According to r²SCAN, tetragonal HfVN₂ in #141 has a unit cell volume (16 atoms) of 170.6 Å³.

According to GGA-PBEsol, tetragonal Hg₅AuCu₂ in #139 has a volume of the conventional unit cell of 290.1 Å³, a number of formula units Z of 2 and a volume per atom of 18.13 Å³.

At the rev-vdW-DF2 level, TiSn2SSe5 in P3m1 shows a volume of the unit cell of 219.8 Å³, a number of atoms in the cell of 9 and a volume per atom of 24.42 Å³.

At the vdW-DF3-opt2 level, trigonal ScAl₂B₃N₆ in #157 shows a unit-cell volume of 106.9 Å³ and a number of formula units Z of 1.

According to GGA-PBEsol, hexagonal KBaGeO₃F in #187 has a volume of the conventional unit cell (Z = 1) of 147.2 Å³.

According to r2SCAN+rVV10, tetragonal NiIn₂Sb₃ in #108 has a cell volume V (Z = 4) of 586.8 Å³.

At the MACE-MPA-0 (machine-learned potential) level, orthorhombic NbMo in #65 shows a unit cell volume of 67.14 Å³ and a number of formula units Z of 2.

According to HISS, monoclinic TlCu₃Se₂ in #12 has a unit cell volume (24 atoms) of 485.5 Å³.